With r²SCAN+rVV10, we obtain for MnFePt2Ni8 (C2/m) an E_form of -0.18 eV per atom.
With DFT-r2SCAN, we obtain for monoclinic La₂Pt₆Sb (C2/m) a G of 44.0 GPa, a Young's modulus of elasticity of 120 GPa, a Poisson's ratio of 0.37, a calculated density of 14.4 g/cm3, a bulk modulus of elasticity of 149 GPa and a universal anisotropy factor AU of 0.32.
With WC, we obtain for tetragonal AuCaSiZn₂ (I4mm) (-1.2% uniaxial strain parallel to [100]) a density of states within about 0.2 eV of the Fermi energy of 0.321 states/eV per atom.
With DFT-r2SCAN, we obtain for orthorhombic MgO₂Sr (Pnma) a frequency of the most intense IR-active phonon of 497 cm-1, an integrated IR intensity (strongest peak) of 417 km/mol, a total integrated IR intensity of 2245 km/mol and a highest polar longitudinal optical phonon frequency of 687 cm-1.
With r²SCAN+U, we obtain for orthorhombic MoO₅P (Fdd2) (remark: Some of its fitted couplings may be false, so none of these values can be relied on) an average molybdenum spin moment with its induced spin polarisation included of 1 μB.
Calculations on tetragonal AsHf₂SiTe₂ (P-4m2) with r²SCAN+rVV10 (remark: with spin-orbit coupling) yield an energy relative to competing phases of 43 meV/atom.
With DFT-PBEsol, we obtain for Sc4SnSiO4 (Cmmm) an E_form of -2.45 eV per atom.
With DFT-r2SCAN, we obtain for Al₂₂.₇Mg₁₀.₁Si₄.₅Ti₃.₂O₅₉.₅ glass (remark: a learned potential made the glass) a formation energy per atom of -3.051 eV per atom.